| formula | symmetry | method | calculated band gap [eV] |
|---|---|---|---|
| SrIrSiO$_6$ | P312, #149 | r2SCAN | 0.5 |